Simulation summary

When Mg2LaPrPt2In6 in Pmm2 is calculated with MVS (remark: another spin order may be lower), the magnetic moment is 2.50 μB per formula unit.